DFT-PBE predicts that rhombohedral BaLaTe₂ [R3̄m] has a unit cell volume (hexagonal axes) of 459.1 Å³, a number of formula units Z of 3 and a volume per atom of 38.26 Å³.

DFT (r2SCAN) gives orthorhombic tellurium(VI) oxide [Pnma] a cell volume of 188.8 Å³ and a number of formula units Z of 4.

r2SCAN+U predicts that orthorhombic Li₂CuVO₄ [Pmn2₁] has a unit cell volume (Z = 2) of 172.6 Å³.

PET-OMat-S (machine-learned potential) gives WN [P63mc] a cell volume V of 163.9 Å³ and a number of formula units Z of 8.